When Nb$_{2}$WRh$_{9}$ (space group P4/mmm, no. 123) is calculated with r2SCAN, the number of electrons in occupied 4d states per Nb atom is 4.0, the centroid of the occupied Nb 4d PDOS (E$_{F}$ = 0) is -3.39 eV, the number of electrons in occupied 5d states per W atom is 4.7, the centroid of the occupied W 5d PDOS (E$_{F}$ = 0) is -3.76 eV, the number of electrons in occupied 4d states per Rh atom is 8.2 and the centroid of the occupied Rh 4d PDOS (E$_{F}$ = 0) is -3.22 eV.

When electron transport in La$_{2}$GeMoO$_{8}$ (space group I$\bar{4}$, no. 82) is calculated with HSE06 + spin-orbit coupling, the maximum PF/τ at 300 K is 9.2 ×10¹⁰ W/(m K² s), the maximum PF/τ at 600 K is 15 ×10¹⁰ W/(m K² s) and the maximum PF/τ at 900 K is 16 ×10¹⁰ W/(m K² s).

We ran r2SCAN on La2FePtSi4 (space group Amm2) and found that its volume scaling exponent of the magnetic moment is 1.14.

We ran r2SCAN+U on CaNiO$_{3}$ (space group P6$_{3}$mc, no. 186) and found that its electron mass m* in the basal (ab) plane is 3.6 mₑ and its electron effective mass m$_{e}$* along the c direction is 2.3 mₑ.

When barium divanadate (Ba$_{2}$V$_{2}$O$_{7}$) (space group P$\bar{1}$, no. 2) is calculated with r2SCAN, the effective mass of electrons at an angle of 34° to the crystallographic b axis is 5.9 mₑ and the m$_{e}$* at 34° from a is 21 mₑ.

We ran r2SCAN on Sc5Sn3Si (space group P63/mcm) and found that its elastic stiffness constant C$_{11}$ is 157 GPa, its elastic stiffness constant C$_{12}$ is 45.8 GPa, its elastic stiffness constant C$_{13}$ is 38.7 GPa, its elastic stiffness constant C$_{33}$ is 131 GPa and its elastic stiffness constant C$_{44}$ is 55.9 GPa.

We ran r2SCAN+U on UGeO$_{4}$ (space group I4$_{1}$/amd, no. 141) and found that its energy above hull (E$_{hull}$) is 4 meV per atom and its calculated density is 7.57 g/cm^3.

When LiMgCl$_{3}$ (space group C2/m, no. 12) is calculated with r2SCAN shifted to the HSE06 gap, the photon energy at which the direct absorption coefficient reaches 1 μm⁻¹ is 7.08 eV, the calculated energy difference ΔE (absorption onset minus band gap) is 0.07 eV, the photon energy at which the direct absorption coefficient reaches 10 μm⁻¹ is 7.84 eV, the 589 nm absorption coefficient due to k-conserving transitions is 0.00 per μm and the ideal solar cell efficiency η (thickness L = 0.5 μm, direct absorption) is 0.0 %.

When MgHf3Fe8 (space group R3m) is calculated with r2SCAN, the saturation magnetisation μ_0M_s is 1.01 T and the spin polarization at the Fermi level is -26 %.

When Ti$_{6}$MoCu (space group Pmmm, no. 47) is calculated with HSE06, the D(E) averaged from about 0.4 eV below to about 0.4 eV above E$_{F}$ is 0.980 states/eV per atom.

When B2 RuAl (space group Pm-3m) is calculated with r2SCAN with the coupling to phonons, the linear specific heat coefficient γ$_{el}$ (r2SCAN, incl. any SOC correction) is 5.04 mJ/(mol K²).

We ran r2SCAN on Pd$_{3}$InO$_{6}$ (space group Cmmm, no. 65) and found that its Néel temperature T$_{N}$ is 55 K, its mean-field ordering temperature is 89 K, its Weiss temperature is 70 K and its magnon bandwidth is 269 meV.

We ran HSE06 + spin-orbit coupling on Si0.09375Ge0.90625/ZnS0.5Se0.125Te0.375 on Ge(110) and found that its hole barrier from Si$_{0.09375}$Ge$_{0.90625}$ into ZnS$_{0.5}$Se$_{0.125}$Te$_{0.375}$ is 1.140 eV, its calculated band gap of Si$_{0.09375}$Ge$_{0.90625}$ is 0.749 eV and its calculated band gap of ZnS$_{0.5}$Se$_{0.125}$Te$_{0.375}$ is 2.164 eV.

We ran r2SCAN on PdCu$_{5}$Al$_{2}$ (space group P$\bar{4}$m2, no. 115) and found that its shear modulus is 48 GPa and its Young modulus is 131 GPa.

We ran r2SCAN + spin-orbit coupling on electrons in GaTaO4 (space group I41md) and found that its absolute Seebeck coefficient S(T = 600 K) at doping level N = 1e+18 cm⁻³ is -595 uV/K, its absolute Seebeck coefficient S(T = 600 K) at doping level N = 1e+19 cm⁻³ is -397 uV/K, its absolute Seebeck coefficient S(T = 600 K) at doping level N = 1e+20 cm⁻³ is -207 uV/K and its absolute Seebeck coefficient S(T = 600 K) at doping level N = 1e+21 cm⁻³ is -67 uV/K.

We ran rVV10 on a freestanding sheet of RhMn$_{3}$Te$_{8}$ (space group R$\bar{3}$m, no. 166) (2 layers) and found that its calculated band-gap energy is 0.0 eV.